Compound & Symmetry & Functional & Result \\
\hline
Sm$_2$Ge$_2$O$_7$ (samarium pyrogermanate) & P4$_1$2$_1$2, #92 & r2SCAN meta-GGA & unit cell volume 607.2 Å³; number of formula units Z 4 \\
YMo$_4$Cu$_3$O$_{12}$ & Im$\bar{3}$, #204 & r2SCAN meta-GGA & unit cell volume 427.8 Å³; number of formula units Z 2 \\
K2S3 & Cmc21 & r2SCAN meta-GGA & unit cell volume (20 atoms) 544.2 Å³; volume per atom 27.21 Å³ \\
Ga$_4$Si$_2$TeSe & I$\bar{4}$, #82 & PET-MAD-S 1.6 (machine-learned potential) & unit cell volume 390.8 Å³; number of atoms in the cell 16 \\
CaZrPb$_2$O$_6$ & F$\bar{4}$3m, #216 & SCAN & unit cell volume (40 atoms) 581.6 Å³ \\
Cs$_2$AuGaI$_6$ & P4/mmm, #123 & DFT (PBE) & unit cell volume 406.5 Å³; number of formula units Z 1 \\
ordered Cd$_{0.5}$Zn$_{0.5}$Te & P3m1, #156 & r2SCAN meta-GGA & unit cell volume (4 atoms) 127.4 Å³ \\
Ga$_3$Al$_2$N$_4$P & Cm, #8 & HISS & unit cell volume 243.5 Å³; number of atoms in the cell 20 \\